Calculated properties

Crystal  Functional  Remark  log Dtr (or upper bound) for Ag in the ideal lattice at T = 600 K [log₁₀ of cm²/s]  log10 partial ionic conductivity of silver at 600 K with no defects introduced (DFT-corrected force-field MD, value or upper bound) [S/cm]
chalcopyrite AgGaSe₂  PET-MAD corrected by r2SCAN, by classical dynamics  an upper limit  -8.37  -3.88